DFT results

ZrNb2ReS8 (space group P3m1, #156) by r2SCAN+D3(BJ) (remark: doubtful) -> conventional cell volume (12 atoms) 237.7 Å³
ordered Mg0.5Zn0.5O (space group P-3m1, #164) by r²SCAN -> volume of the conventional unit cell (12 atoms) 114.1 Å³
Na2PtSe2 (space group Cmc21, #36) by r2SCAN+rVV10 -> conventional cell volume (20 atoms) 441.0 Å³, volume per atom 22.05 Å³
Ti2Cu (space group I4/mmm) by PBEsol -> unit cell volume (Z = 2) 89.04 Å³
CdNbPt2 (space group P4/mmm) by LAK -> conventional cell volume 70.63 Å³, number of formula units Z 1, volume per atom 17.66 Å³
ErCuOS (space group R-3m) by r²SCAN -> volume of the conventional unit cell (hexagonal axes, Z = 6) 359.0 Å³, volume per atom 14.96 Å³
AgTiF6 (space group P-1, #2) by PBE -> unit cell volume 127.0 Å³, number of formula units Z 1
MgHgSn2AsP3 (space group P1, #1) by r²SCAN -> unit cell volume 207.0 Å³, number of formula units Z 1